Calculated properties

Crystal & Symmetry & System & lab value & Method & Remark & Result \\
\hline
MoMnIrSi & F-43m & - & - & DFT-r2SCAN & - & energy above hull 96 meV/atom; cohesive energy 5.61 eV/atom; states at Fermi level 0.27 per eV per atom; unenhanced Sommerfeld coefficient 2.56 mJ/(mol K²); density 11.49 g/cm³; formation energy with spin-orbit coupling -0.442 eV/atom \\
TaFe$_{4}$Cu & F-43m & - & - & DFT-r2SCAN & - & energy above hull 128 meV/atom; cohesive energy 5.00 eV/atom; states at Fermi level 1.17 per eV per atom; unenhanced Sommerfeld coefficient 16.56 mJ/(mol K²); density 10.34 g/cm³; formation energy with spin-orbit coupling 0.084 eV/atom \\
MnPt$_{15}$Cu$_{4}$ & P4/mmm & - & - & DFT-r2SCAN & - & energy above hull 3 meV/atom; cohesive energy 5.41 eV/atom; states at Fermi level 0.76 per eV per atom; unenhanced Sommerfeld coefficient 36.0 mJ/(mol K²); density 18.49 g/cm³; formation energy with spin-orbit coupling -0.195 eV/atom \\
YPd$_{14}$In & P4/mmm & - & - & DFT-r2SCAN & - & energy above hull 20 meV/atom; cohesive energy 4.33 eV/atom; states at Fermi level 0.91 per eV per atom; unenhanced Sommerfeld coefficient 34.2 mJ/(mol K²); density 11.17 g/cm³ \\
Ti$_{4}$PdAl$_{5}$ & P4/mmm & - & - & DFT-r2SCAN & - & energy above hull 16 meV/atom; cohesive energy 4.62 eV/atom; states at Fermi level 0.64 per eV per atom; unenhanced Sommerfeld coefficient 15.1 mJ/(mol K²); density 4.57 g/cm³ \\
Sc$_{3}$Co$_{7}$Ga$_{2}$ & R-3m & - & - & DFT-r2SCAN & - & energy above hull 40 meV/atom; cohesive energy 4.53 eV/atom; states at Fermi level 0.71 per eV per atom; unenhanced Sommerfeld coefficient 20.0 mJ/(mol K²); density 6.89 g/cm³ \\
AsNO & I2$_{1}$2$_{1}$2$_{1}$ & - & - & PET-OMAD-S (machine-learned potential) & - & lowest optical phonon at the zone centre (negative if imaginary) 175.4 cm⁻¹; mean linear thermal expansion coefficient at 300 K 5.322 10⁻⁶/K; mean Grüneisen parameter at 300 K 0.318; heat capacity at constant pressure at 300 K 52.56 J/(mol K); entropy at 298.15 K 54.90 J/(mol K) \\
AlV4Se8 & F-43m & - & - & DFT-r2SCAN & - & energy above hull 12 meV/atom; cohesive energy 4.23 eV/atom; states at Fermi level 0.07 per eV per atom; unenhanced Sommerfeld coefficient 2.1 mJ/(mol K²); density 5.39 g/cm³ \\
ScI$_{3}$ & R-3 & - & standard entropy = 188 J/(mol K) (298.15 K) & r2SCAN+rVV10 & - & vibrational entropy (50 K) 39.6 J/(mol K); vibrational entropy (100 K) 86.8 J/(mol K); vibrational entropy (200 K) 147.2 J/(mol K); vibrational entropy (298 K) 185.2 J/(mol K); vibrational entropy (600 K) 254.0 J/(mol K); vibrational entropy (1000 K) 304.8 J/(mol K) \\
rock-salt NbC & - & - & heat capacity = 8.92 cal/(mol K) (298 K) & r2SCAN, harmonic, at constant volume & - & harmonic heat capacity at 298 K by r2SCAN 37.0 J/(mol K) \\
Y$_{13}$Co$_{2}$ & C2/m & double counting: fixed, bands: r2scan, kelvin: 600 & - & r2SCAN+DMFT at 600 K with a fixed double counting & - & magnetic ions' share of the states at the poorer edge of the gap by DMFT, taken as 0 if there is no gap or a wide band sets it 0.00 %; electronic heat capacity coefficient by DMFT 53.1 mJ/(mol K²) \\
CsRbAgCl$_{4}$ & Cmcm & - & - & r2SCAN+rVV10 & - & energy above hull 32 meV/atom; cohesive energy 3.06 eV/atom; states at Fermi level 0.38 per eV per atom; unenhanced Sommerfeld coefficient 6.23 mJ/(mol K²); density 3.67 g/cm³ \\
Cu$_{4}$HfTe$_{4}$ & I-42m & - & - & r2SCAN+rVV10 & - & isochoric heat capacity (50 K) 97.2 J/(mol K); isochoric heat capacity (100 K) 170.1 J/(mol K); isochoric heat capacity (200 K) 207.9 J/(mol K); isochoric heat capacity (298 K) 216.9 J/(mol K); isochoric heat capacity (600 K) 222.3 J/(mol K); isochoric heat capacity (1000 K) 224.1 J/(mol K) \\
LaCuZnIn & F-43m & - & - & DFT-r2SCAN & - & energy above hull 97 meV/atom; cohesive energy 3.28 eV/atom; states at Fermi level 0.37 per eV per atom; unenhanced Sommerfeld coefficient 3.52 mJ/(mol K²); density 7.60 g/cm³ \\
Co$_{9}$ZnGa$_{2}$ & P4/mmm & at 8 GPa & - & PBEsol+DMFT & - & electronic heat capacity coefficient γ 128.9 mJ/(mol K²) \\
MgPt$_{2}$Zn$_{3}$ & P6/mmm & - & - & DFT-r2SCAN & - & energy above hull 56 meV/atom; cohesive energy 3.46 eV/atom; states at Fermi level 0.33 per eV per atom; unenhanced Sommerfeld coefficient 4.68 mJ/(mol K²); density 10.17 g/cm³; formation energy with spin-orbit coupling -0.520 eV/atom \\
RhPd3Pt4 & I4/mmm & - & - & DFT-r2SCAN & - & energy above hull 15 meV/atom; cohesive energy 5.08 eV/atom; states at Fermi level 1.49 per eV per atom; unenhanced Sommerfeld coefficient 28.08 mJ/(mol K²); density 16.67 g/cm³; formation energy with spin-orbit coupling -0.029 eV/atom \\
MoRh8 & I4/mmm & - & - & DFT-r2SCAN & - & energy above hull 0.0 meV/atom; cohesive energy 5.60 eV/atom; states at Fermi level 0.99 per eV per atom; unenhanced Sommerfeld coefficient 21.06 mJ/(mol K²); density 12.23 g/cm³ \\
Ba$_{2}$TiS$_{4}$ & Pnma & - & - & r2SCAN+rVV10 & - & vibrational entropy (50 K) 40.6 J/(mol K); vibrational entropy (100 K) 102.2 J/(mol K); vibrational entropy (200 K) 191.8 J/(mol K); vibrational entropy (298 K) 253.4 J/(mol K); vibrational entropy (600 K) 368.9 J/(mol K); vibrational entropy (1000 K) 457.1 J/(mol K) \\
La$_{2}$Rh$_{4}$PtGe$_{3}$ & P-4m2 & - & - & DFT-r2SCAN & - & energy above hull 102 meV/atom; cohesive energy 5.56 eV/atom; states at Fermi level 0.56 per eV per atom; unenhanced Sommerfeld coefficient 13.3 mJ/(mol K²); density 9.77 g/cm³; formation energy with spin-orbit coupling -0.862 eV/atom \\
LiTl$_{2}$IrO$_{6}$ & C2/m & - & - & DFT-r2SCAN & - & energy above hull 44 meV/atom; cohesive energy 4.00 eV/atom; states at Fermi level 0.13 per eV per atom; unenhanced Sommerfeld coefficient 3.1 mJ/(mol K²); density 9.75 g/cm³; formation energy with spin-orbit coupling -0.995 eV/atom \\
Ni$_{4}$Pt$_{3}$ & R3 & - & - & DFT-r2SCAN & - & energy above hull 49 meV/atom; cohesive energy 5.16 eV/atom; states at Fermi level 1.13 per eV per atom; unenhanced Sommerfeld coefficient 18.62 mJ/(mol K²); density 15.12 g/cm³; formation energy with spin-orbit coupling -0.067 eV/atom \\
C$_{3}$H$_{3}$F$_{3}$NNaO$_{3}$S & Pnma & - & - & r2SCAN+rVV10 & - & vibrational entropy (50 K) 45 J/(mol K); vibrational entropy (100 K) 108 J/(mol K); vibrational entropy (200 K) 212 J/(mol K); vibrational entropy (298 K) 290 J/(mol K); vibrational entropy (600 K) 464 J/(mol K); vibrational entropy (1000 K) 620 J/(mol K) \\
ScAuIn & P63/mmc & - & - & DFT-r2SCAN & - & energy above hull 55 meV/atom; cohesive energy 3.98 eV/atom; states at Fermi level 0.45 per eV per atom; unenhanced Sommerfeld coefficient 3.21 mJ/(mol K²); density 9.79 g/cm³; formation energy with spin-orbit coupling -0.710 eV/atom \\
Ni3S & C2/m & +5.4% shear strain between [010] and [100] & - & PBEsol+DMFT & - & electronic heat capacity coefficient γ 15.128 mJ/(mol K²) \\
RbCu$_{3}$S$_{2}$ & C2/m & - & - & DFT-r2SCAN & - & isochoric heat capacity (50 K) 63.0 J/(mol K); isochoric heat capacity (100 K) 103.8 J/(mol K); isochoric heat capacity (200 K) 133.2 J/(mol K); isochoric heat capacity (298 K) 141.6 J/(mol K); isochoric heat capacity (600 K) 147.6 J/(mol K); isochoric heat capacity (1000 K) 148.8 J/(mol K) \\
Mg$_{5}$In & Cmmm & - & - & DFT-r2SCAN & - & energy above hull 10 meV/atom; cohesive energy 1.89 eV/atom; states at Fermi level 0.39 per eV per atom; unenhanced Sommerfeld coefficient 5.52 mJ/(mol K²); density 2.92 g/cm³ \\
amorphous Sb33Ge32S35 & - & - & - & r2SCAN+rVV10 & a learned potential made the glass & vibrational entropy at 300 K 4.51 k_B per atom; zero-point energy 30.8 meV/atom \\
Nb$_{3}$Cr$_{2}$Ru & P4/mmm & - & - & DFT-r2SCAN & - & energy above hull 111 meV/atom; cohesive energy 5.48 eV/atom; states at Fermi level 0.47 per eV per atom; unenhanced Sommerfeld coefficient 6.72 mJ/(mol K²); density 8.85 g/cm³ \\
BaYPdNiO$_{5}$ & P4mm & at 7.5 GPa & - & PBEsol+DMFT & - & electronic heat capacity coefficient γ 14.913 mJ/(mol K²) \\
ZrTa2MoB4 & Pmm2 & - & - & PBEsol+DMFT & - & electronic heat capacity coefficient γ 4.024 mJ/(mol K²) \\
FeCo3Pt & P21/m & - & - & DFT-r2SCAN & - & energy above hull 102 meV/atom; cohesive energy 4.98 eV/atom; states at Fermi level 0.68 per eV per atom; unenhanced Sommerfeld coefficient 7.95 mJ/(mol K²); density 11.74 g/cm³; formation energy with spin-orbit coupling -0.069 eV/atom \\